Computed values

Formula	Space group	System	Method	Remark	Result
SrAl₂As₂O₇	No. 155	-	r2SCAN	-	calculated smallest direct band-gap energy Eg,dir 4.83 eV
Ga2S2Te	I41md	-0.75% biaxial strain in the (110) plane	PBEsol	without LO-TO splitting	highest phonon wavenumber at q = 0 (without LO–TO splitting) 380 cm-1
BaMg₉Zn₃	No. 12	-	r2SCAN	-	elastic shear modulus 27.6 GPa; E 67.5 GPa; lateral contraction ratio ν 0.22; ρ_calc 3.16 g/cm3; hydrostatic bulk modulus 40.6 GPa; universal elastic anisotropy index 0.65
Gd0.125Y0.875AlO3	Pnma	random alloy	r2SCAN	-	mean atomic volume 10 Å3/atom
Sc2Ir5SnB2	P4/mbm	-	HSE06	-	calculated electronic band gap 0.0 eV
Ba₈CuGa₂	No. 12	-	r2SCAN	-	Ba-5d N(EF) per eV per Ba atom 0.55; Cu-3d N(EF) per eV per Cu atom 0.038; Ga-4s N(EF) per eV per Ga atom 0.009; Ga-4p N(EF) per eV per Ga atom 0.68
Ca16Fe5Ti11O47	P1	-	r2SCAN+U	-	calculated electronic band gap 0.0 eV
Cd₆FeO₈	No. 139	-	r2SCAN+U	-	DOS effective mass md* of the conduction band 1.3 mₑ; Nc at 300 K 3.7e+19 cm^-3; energy separation to the next conduction band of the same spin 3.16 eV; spin splitting between the conduction band edges 0.32 eV; mh 0.99 mₑ; m*_DOS,h 1.1 mₑ
Sr₂MgWO₆ (strontium magnesium tungstate)	No. 87	Mn-for-Mg substitution	r2SCAN with HSE06 band edges	further charges may be stable	PL FWHM (300 K, hole capture, initial charge +1) 0.79 eV
Mg₄IrCu	No. 97	at 2.5 GPa	PBEsol	-	frequency of the lowest Γ-point optical mode (negative values denote imaginary frequencies) 108.2 cm-1
Ag2B2STe2Se	C2	-	r2SCAN	-	average electron effective mass 0.25 mₑ
RbTl₃Cr₂Cl₉	No. 164	-	r2SCAN+U+rVV10	-	Cr NQCC (absolute value) 20.0 MHz; highest ν_NQR(Cr) 10.0 MHz